Simulation summary

According to DFT-r2SCAN, monoclinic Nb₂RhTe₄ (space group C2/m, no. 12) has a cell volume (14 atoms) of 326.6 Å³ and a volume per atom of 23.33 Å³. At the MACE-MPA-0 (machine-learned potential) level, tetragonal GeCO₄ (space group P4/nbm, no. 125) shows a cell volume (Z = 2) of 97.84 Å³.